CaSn4Te5 (I4/m, No. 87); r2SCAN+rVV10; density 5.99 g/cm³; energy above competing phases 19 meV/atom; cohesive energy 3.45 eV/atom
IrTe6Br3 (R-3c); HSE06+D3; formation energy -0.31 eV per atom
PtNi2Ge3 (P4/mmm); HSEsol; lowest optical phonon at the zone centre (negative if imaginary) 35.33 cm⁻¹
HfI3 (P63/mcm); r2SCAN+rVV10; daylight through a 10 nm film 91 %; width of hyperbolic range 1.12 eV; mean interband ε2 from 800 to 2500 nm 0.50
RbAlGeBr6 (P312, No. 149); PET-OMat-S (machine-learned potential); lowest optical phonon at the zone centre (negative if imaginary) 18.76 cm⁻¹
a-SiC (atomic ratio Si:C = 5:95, density 3.450 g/cm³); r2SCAN+rVV10 (remark: a learned potential made the glass; the glass is under strong stress); harmonic heat capacity (100 K) 0.0486 J/(g K); harmonic heat capacity (150 K) 0.143 J/(g K); harmonic heat capacity (200 K) 0.276 J/(g K); harmonic heat capacity (250 K) 0.433 J/(g K); harmonic heat capacity (300 K) 0.597 J/(g K); harmonic heat capacity (400 K) 0.898 J/(g K)
CuAlSe2(110) on ZnGeAs2(110); r2SCAN+rVV10 with HSE06 band edges (remark: not checked against measurements); valence offset (film less substrate) -0.83 eV; conduction offset (film less substrate) 0.46 eV
YRuGe3 (I4mm, No. 107); r2SCAN; formation energy -0.54 eV per atom